When Pb5O4 in Pbcm is calculated with r²SCAN+rVV10, the unit cell volume is 1481 Å³, the number of atoms in the cell is 72 and the volume per atom is 20.57 Å³. When YLa in P-3m1, trigonal is calculated with r²SCAN+SOC, the unit cell volume is 143.0 Å³ and the number of atoms in the cell is 4. When SrPtO3 in R-3, rhombohedral is calculated with HSE06, the unit cell volume (hexagonal axes) is 417.8 Å³ and the number of formula units Z is 6. We ran r²SCAN+rVV10 on KCd2Zn2Sb3 in P6_3/mmc, hexagonal and found that its volume of the unit cell is 463.5 Å³, its number of formula units Z is 2 and its volume per atom is 28.97 Å³.